First-principles data

crystal, space group, theory, remark, result
lead nickel platinum oxide PbNiPt2O6, "Cmmm, #65", PBEsol, -, unit cell volume (Z = 2) 238.1 Å³
alpha-ditantalum carbide, "P-3m1, #164", r²SCAN+D4, -, unit cell volume 41.25 Å³; number of atoms in the cell 3
radium strontium molybdenum oxide Ra2SrMoO6, "R-3, #148", r²SCAN+U, -, "unit cell volume (hexagonal axes, Z = 3) 489.6 Å³; volume per atom 16.32 Å³"
strontium nickel gold nitride Sr2NiAuN, "P4/mmm, #123", r2SCAN, -, unit-cell volume (Z = 1) 103.8 Å³
Al1 B3 N2 P2, "Pmm2, #25", PET-MAD-S 1.6 (machine-learned potential), -, unit cell volume (8 atoms) 93.76 Å³
Ge1 Si10 Sn3, "R3m, #160", PET-MAD-S 1.6 (machine-learned potential), -, unit cell volume (hexagonal axes) 976.7 Å³; number of atoms in the cell 42; volume per atom 23.25 Å³
SnSb (tin antimonide), "P-3m1, #164", r²SCAN+rVV10, -, cell volume V (Z = 6) 346.3 Å³
Zr10MnBi5 intermetallic, "I422, #97", r2SCAN, -, cell volume V (Z = 2) 733.4 Å³
rock-salt PbSe, Fm-3m, SCAN, -, cell volume V 232.6 Å³; number of atoms in the cell 8
Sr4MgZn3 intermetallic, "P4/mmm, #123", r2SCAN, -, unit cell volume 247.6 Å³; number of formula units Z 1
Na2MnGe2Se6, I4/mcm, PBE+D3, D3 may have made this false, cell volume 1095 Å³; number of formula units Z 4
cadmium magnesium oxide CdMg5O6, "Cm, #8", MACE-MPA-0+D3(BJ) (machine-learned potential), -, unit-cell volume 300.6 Å³; number of atoms in the cell 24; volume per atom 12.52 Å³
SrWO4 (strontium tungsten oxide), "P2/c, #13", PET-OMAD-S (machine-learned potential), -, unit cell volume (Z = 2) 165.2 Å³
Li2IrI6, P-31m, HSE06+D3(BJ), -, unit cell volume 256.5 Å³; number of atoms in the cell 9; volume per atom 28.51 Å³
copper scandium oxide CuScO3, "R3c, #161", r²SCAN+U, -, cell volume V (hexagonal axes) 313.5 Å³; number of formula units Z 6
sodium manganese fluoride Na2Mn3F12, "P312, #149", r²SCAN+U, -, conventional cell volume (Z = 1) 208.4 Å³; volume per atom 12.26 Å³
Ge3 Si3 Sn2, "P3m1, #156", PBE, -, cell volume 202.1 Å³; number of formula units Z 1; volume per atom 25.26 Å³
F1 Na1 O6 W2, "Cc, #9", r2SCAN, -, volume of the unit cell (Z = 4) 543.2 Å³
Br7 Cs1 Sb2, "I4/mmm, #139", r²SCAN+rVV10, -, cell volume (Z = 2) 687.6 Å³
In4AlSb5, R-3m, PBEsol, -, conventional cell volume (hexagonal axes) 797.8 Å³; number of atoms in the cell 30
YMnAsO, I4mm, r²SCAN+rVV10, -, unit cell volume 576.0 Å³; number of atoms in the cell 32
hafnium niobium nitride HfNbN2, "P-6m2, #187", MACE-MPA-0 (machine-learned potential), -, unit cell volume (Z = 1) 44.47 Å³
AlAsSSe3, P1, OFR2, -, cell volume 154.9 Å³; number of atoms in the cell 6
Ge1 Mg1 P4 Si1 Zn1, "I-4, #82", r2SCAN, -, unit cell volume 327.4 Å³; number of atoms in the cell 16; volume per atom 20.46 Å³